Computed values

Q: What does r2SCAN+U give for Y7Ni4ScF32 (Cm) (remark: the magnetic order is undecided)?
A: The net magnetic moment is 0.00 μB per formula unit.